Computed values

According to PBEsol+DMFT, PtNi2 (Cmcm, no. 63) has an electronic specific-heat coefficient γ of 33.87 mJ/(mol K²).
At the PBEsol+DMFT level, HfMoS3Te (P3m1) shows an electronic specific-heat coefficient γ of 7.236 mJ/(mol K²).
According to PBEsol+DMFT, ErCoSi (P4/nmm, no. 129) has an electronic specific-heat coefficient γ of 9.084 mJ/(mol K²).
According to PBEsol+DMFT, IrRhIn4 (P4/mmm) has an electronic specific-heat coefficient γ of 7.824 mJ/(mol K²).
According to PBEsol+DMFT, PtNi5 (P-6m2) (-0.75% biaxial strain in the (0001) plane) has an electronic specific-heat coefficient γ of 148.14 mJ/(mol K²).
At the PBEsol+DMFT level, MoPt2Co (Cmcm, no. 63) shows an electronic specific-heat coefficient γ of 18.792 mJ/(mol K²).
At the PBEsol+DMFT level, SrNi2Si2N (I4/mmm, no. 139) (+3% [100] uniaxial strain, lateral dimensions fixed) shows an electronic specific-heat coefficient γ of 5.568 mJ/(mol K²).
According to PBEsol+DMFT, TaRh (R-3m, no. 166) has an electronic specific-heat coefficient γ of 6.318 mJ/(mol K²).
According to PBEsol+DMFT, Zr2PdZn3In2 (P-4m2, no. 115) has an electronic specific-heat coefficient γ of 7.968 mJ/(mol K²).
According to PBEsol+DMFT, YNiAu4 (F-43m, no. 216) (same cell size and shape as YPdAu4) has an electronic specific-heat coefficient γ of 21.228 mJ/(mol K²).
At the PBEsol+DMFT level, Ba3Nb2SnO9 (P-3m1) (+2% biaxial strain in the (10-10) plane, other dimensions held) shows an electronic specific-heat coefficient γ of 25.89 mJ/(mol K²).
At the PBEsol+DMFT level, RhCo6Pt (P4/mmm, no. 123) (-1.5% biaxial strain parallel to (100)) shows an electronic specific-heat coefficient γ of 97.04 mJ/(mol K²).
According to PBEsol+DMFT, HfCo2In (Fm-3m, no. 225) has an electronic specific-heat coefficient γ of 30.976 mJ/(mol K²).
According to PBEsol+DMFT, TiMnCoGa (F-43m, no. 216) (-2.4% biaxial strain parallel to (001)) has an electronic specific-heat coefficient γ of 40.08 mJ/(mol K²).
At the PBEsol+DMFT level, CuSiSO2 (Pmc21) shows an electronic specific-heat coefficient γ of 3.625 mJ/(mol K²).
According to PBEsol+DMFT, RuCoIr6 (P4/mmm, no. 123) has an electronic specific-heat coefficient γ of 22.416 mJ/(mol K²).
At the PBEsol+DMFT level, Ru3Al5 (P4/mmm, no. 123) shows an electronic specific-heat coefficient γ of 3.536 mJ/(mol K²).
According to PBEsol+DMFT, Ir2PtCo3 (P4/mmm, no. 123) has an electronic specific-heat coefficient γ of 46.632 mJ/(mol K²).
According to PBEsol+DMFT, Rh4NiCu (P3m1, no. 156) has an electronic specific-heat coefficient γ of 44.934 mJ/(mol K²).
At the PBEsol+DMFT level, Nb3AlC (Cmcm, no. 63) shows an electronic specific-heat coefficient γ of 5.490 mJ/(mol K²).
At the PBEsol+DMFT level, WCo5(10-10) surface (P-62m, no. 189) (film thickness 11.3 Å) shows an electronic specific-heat coefficient γ of 70.14 mJ/(mol K²).
According to PBEsol+DMFT, LaYNi4Si4 (Cmmm, no. 65) has an electronic specific-heat coefficient γ of 16.35 mJ/(mol K²).
According to PBEsol+DMFT, BaSrCo4P8 (P4/mmm, no. 123) (at a pressure of 6 GPa) has an electronic specific-heat coefficient γ of 23.02 mJ/(mol K²).
At the PBEsol+DMFT level, the (10-11) surface of AlB2-type VB2 (P6/mmm) (7.8 Å film) shows an electronic specific-heat coefficient γ of 3.690 mJ/(mol K²).
According to PBEsol+DMFT, CoPt4Ni3 (I4/mmm, no. 139) has an electronic specific-heat coefficient γ of 72.504 mJ/(mol K²).
According to PBEsol+DMFT, Pd5SiAs (P4/mmm) has an electronic specific-heat coefficient γ of 6.839 mJ/(mol K²).
At the PBEsol+DMFT level, CaNi3CuB (P6/mmm) shows an electronic specific-heat coefficient γ of 4.728 mJ/(mol K²).
According to PBEsol+DMFT, WPd3(100) surface (Pmmn, no. 59) (film thickness 4.5 Å) has an electronic specific-heat coefficient γ of 8.192 mJ/(mol K²).
According to PBEsol+DMFT, ScZrRuIn (P4mm, no. 99) has an electronic specific-heat coefficient γ of 0.900 mJ/(mol K²).
At the PBEsol+DMFT level, MgNi3S4 (P-43m, no. 215) (+4.5% shear, axes [001] and [110]) shows an electronic specific-heat coefficient γ of 22.280 mJ/(mol K²).
At the PBEsol+DMFT level, YRh2As2 (P4/nmm, no. 129) shows an electronic specific-heat coefficient γ of 7.765 mJ/(mol K²).
At the PBEsol+DMFT level, NbO (niobium monoxide) (R-3m, no. 166) shows an electronic specific-heat coefficient γ of 2.608 mJ/(mol K²). When NbO (ordered defect NaCl, Pm-3m) is measured, the Sommerfeld coefficient is 2.48 mJ/(mol K²).